r2SCAN with HSE06's shift run on amorphous Si22.8Al6P4.7O66.4 (remark: a learned potential made the glass) finished: calculated optical band gap (Tauc) = 7.299 eV, refractive index (633 nm) = 1.475
DFT (r2SCAN) run on Ni4Zn8In in I4/mmm, #139 finished: Ni 3d contribution to N(EF) in states per eV per Ni atom = 0.59, Zn 3d contribution to N(EF) in states per eV per Zn atom = 0.009, In 5s contribution to N(EF) in states per eV per In atom = 0.088, In 5p contribution to N(EF) in states per eV per In atom = 0.64
r2SCAN+rVV10 run on InSn4Te5 in Immm, #71 finished: Te 5s orbital occupancy per atom = 1.8, EF-referenced center of mass of the occupied Te 5s partial DOS = -11.53 eV, Te 5p orbital occupancy per atom = 4.3, EF-referenced center of mass of the occupied Te 5p partial DOS = -3.07 eV
DFT (r2SCAN) run on Ga3Zr8Si5Te8 in P-4m2, #115 finished: calculated band gap = 0.00 eV